Formula  Symmetry  Functional  Remark  Result
SnAg2Li  Pm-3m, cubic  GGA-PBEsol  -  cell volume 281.6 Å³; number of atoms in the cell 16; volume per atom 17.60 Å³
Zn6AgNi5  Cmmm, orthorhombic  r2SCAN meta-GGA  -  cell volume 293.0 Å³; number of atoms in the cell 24
Ti3C2Sn MAX phase  P63/mmc  PET-OMAD-S (machine-learned potential)  -  cell volume 155.9 Å³; number of formula units Z 2; volume per atom 12.99 Å³
SrCuZnP2O8  P-1, triclinic  r²SCAN+U  -  cell volume 303.4 Å³; number of formula units Z 2
Sn2Ti2S5Te3  Pm, monoclinic  PBE+D3(BJ)  -  cell volume 284.9 Å³; number of atoms in the cell 12; volume per atom 23.74 Å³
Al4ZnCdO8  Cm, monoclinic  SevenNet-0 (machine-learned potential)  -  cell volume 294.2 Å³; number of atoms in the cell 28; volume per atom 10.51 Å³
BaSr2ZrAl2O9  P-3m1  r²SCAN+SOC  -  cell volume (Z = 1) 184.5 Å³
Ta2Si  P63/mmc  r2SCAN meta-GGA  -  cell volume 100.3 Å³; number of atoms in the cell 6
Ta2InS4  Pmm2, orthorhombic  r2SCAN meta-GGA  -  cell volume (Z = 1) 155.3 Å³
GST  Cm, monoclinic  SevenNet-0 (machine-learned potential)  -  cell volume (18 atoms) 587.0 Å³
AlB3As4  P-6m2, hexagonal  PBE+D3(BJ)  -  cell volume (Z = 1) 158.4 Å³; volume per atom 19.80 Å³
Cu8Pd  I4/mmm, tetragonal  N12  -  cell volume (Z = 2) 215.8 Å³
NaNi2SbO6  R3  r²SCAN+U  -  cell volume (hexagonal axes) 317.4 Å³; number of atoms in the cell 30; volume per atom 10.58 Å³
PbSiGe2  P-4m2, tetragonal  MACE-MPA-0 (machine-learned potential)  -  cell volume 104.9 Å³; number of atoms in the cell 4; volume per atom 26.21 Å³
orthorhombic mercuric oxide  -  DFT-LDA  doubtful: it relaxed to a cell whose proportions differ from the given one's by over 8%  cell volume (Z = 4) 110.5 Å³; volume per atom 13.81 Å³
Hf2Zr2Pt3Au  Pmm2  PET-MAD-S 1.6 (machine-learned potential)  -  cell volume (8 atoms) 153.9 Å³; volume per atom 19.24 Å³